Simulation summary

Fe2Co2Cu5Au3 (space group Cm), -1.5% biaxial strain in the (001) plane, other dimensions held by HSE12s -> magnetic moment per atom 0.94 μ_B/atom